DFT results

With PET-OMat-S (machine-learned potential), we obtain for Bi<sub>2</sub>CdSn (P4/mmm, No. 123) a Voigt–Reuss–Hill shear modulus of 8.77 GPa, a Young's modulus (Voigt–Reuss–Hill average) of 24.80 GPa, a single-crystal elastic constant C11 of 58.06 GPa, a single-crystal elastic constant C12 of 54.32 GPa, a single-crystal elastic constant C13 of 28.06 GPa and a single-crystal elastic constant C33 of 92.04 GPa.
With DFT-r2SCAN, we obtain for Al<sub>8</sub>ScY<sub>3</sub> (R3m, No. 160) an unscreened Drude ħω_p of 3.62 eV, a minimum unscreened plasma energy over polarizations of 3.56 eV, an energy of the lowest plasmon mode of 14.64 eV, a solar absorptance of an opaque sample of 41 %, a luminous transmittance T<sub>lum</sub> for a 10 nm thin film of 15 % and a spectral width of the hyperbolic regime of 0.00 eV.
Calculations on CGa<sub>4</sub>N<sub>3</sub>Zr<sub>8</sub> (P-3m1, No. 164) with DFT-r2SCAN yield a DOS within ~0.4 eV of E<sub>F</sub> of 0.332 states/eV per atom.
With DFT-HSE06, we obtain for Fe<sub>2</sub>RaSe<sub>3</sub> (Pm, No. 6) a theoretical smallest direct band-gap energy E<sub>g</sub>,dir of 2.07 eV and a theoretical E<sub>gap</sub> with SO coupling of 1.99 eV.
With DFT-r2SCAN, we obtain for the (0001) facet of Co<sub>3</sub>Y (R-3m, No. 166) (Co-terminated, with Y beneath) a work function Φ of 3.2 eV.
Calculations on holes in Mg6SnO8 (Fm-3m) with r2SCAN with spin–orbit coupling yield a thermoelectric power (TEP) at 300 K with doping of 1e+18 per cubic centimetre of 756 uV/K, a thermoelectric power (TEP) at 300 K with doping of 1e+19 per cubic centimetre of 558 uV/K, a thermoelectric power (TEP) at 300 K with doping of 1e+20 per cubic centimetre of 359 uV/K and a thermoelectric power (TEP) at 300 K with doping of 1e+21 per cubic centimetre of 160 uV/K.
Calculations on AsNb<sub>7</sub>O<sub>32</sub>Si<sub>8</sub> (Fmm2, No. 42) with DFT-r2SCAN yield a theoretical density of 4.73 g cm⁻³, an energy relative to competing phases of 174 meV/atom and a cohesive energy of the solid of 6.38 eV atom⁻¹.
Calculations on CCoCuLa<sub>2</sub> (P4/mmm, No. 123) with DFT-r2SCAN yield an absolute value of the nuclear quadrupole coupling constant of cobalt of 89.8 MHz, a highest pure quadrupole resonance frequency of cobalt of 19.2 MHz, a V<sub>zz</sub>(Cu) of -0.51 ×10²¹ V/m², a quadrupole asymmetry parameter for copper of 0.00, an absolute value of the nuclear quadrupole coupling constant of copper of 2.74 MHz and a highest pure quadrupole resonance frequency of copper of 1.37 MHz.
Calculations on LaNaSSe (R3m, No. 160) with r2SCAN+rVV10 yield an absolute value of the nuclear quadrupole coupling constant of sulfur of 0.370 MHz and a highest pure quadrupole resonance frequency of sulfur of 0.185 MHz.
Calculations on BaIrNi<sub>2</sub> (R3m, No. 160) with DFT-r2SCAN yield a N(E<sub>F</sub>) of 0.82 per eV per atom.
With r2SCAN+rVV10, we obtain for F<sub>7</sub>InSn (P2<sub>1</sub>, No. 4) an incompressibility of 53 GPa.
Calculations on the perovskite GdGaO<sub>3</sub>(100)/C-type Gd<sub>2</sub>O<sub>3</sub>(110) interface with r2SCAN+rVV10 with HSE06 band edges (remark: 4f levels left out) yield a valence band step from Gd<sub>2</sub>O<sub>3</sub> to GdGaO<sub>3</sub> of -0.75 eV and a conduction band step from Gd<sub>2</sub>O<sub>3</sub> to GdGaO<sub>3</sub> of -0.31 eV.
With r2SCAN with HSE06 band edges, we obtain for Zn vacancy in CuZn2AlSe4 (I-42m) (remark: further charges may be stable) a number of singly occupied orbitals in the -1 charge state of 1 and a number of singly occupied orbitals in the -2 charge state of 0.00.
With DFT-HSE06, we obtain for a F interstitial defect in melt-quenched amorphous Y<sub>40</sub>O<sub>60</sub> (remark: this method failed its lab check; a learned potential made the glass; the carrier often lies away from the defect) a site-to-site spread (1σ) of the (0/-1) transition level above the valence band maximum of 0.23 eV.
With DFT-r2SCAN, we obtain for Cu<sub>2</sub>LaY<sub>3</sub> (P4/mmm, No. 123) a CIE 1976 lightness of 81, an a* (CIELAB colour) of -3, a CIELAB b* of 6 and a CIE 1976 a,b chroma of 7.
With DFT-r2SCAN, we obtain for LaNi2P2 (I4/mmm) a spectral position of the reflectivity minimum of 530 nm and a dip reflectance of 37 %.